Computed values

KLi5Nb6O12 (P-3m1) by r2SCAN => unit cell volume 240.5 Å³, number of formula units Z 1
BiSb3Se2Te4 (R3m) by PET-MAD-S 1.6+D3(BJ) (machine-learned potential) => volume of the unit cell (hexagonal axes, 30 atoms) 939.0 Å³
PbZrO3 (Amm2) by r2SCAN => cell volume 146.9 Å³, number of atoms in the cell 10
TaVC2 (P4/mmm) by r2SCAN => unit-cell volume (Z = 1) 41.08 Å³
ScSH (P-6m2) by PBEsol => unit cell volume 35.91 Å³, number of atoms in the cell 3
Al6N5Sb (R3) by PBEsol => cell volume V (hexagonal axes, Z = 3) 454.3 Å³, volume per atom 12.62 Å³
Ag3AlGa2O6 (C2/m) by PBEsol => unit cell volume 278.1 Å³, number of formula units Z 2
AgF3 (P6322) by PBEsol => cell volume V (Z = 2) 109.1 Å³, volume per atom 13.64 Å³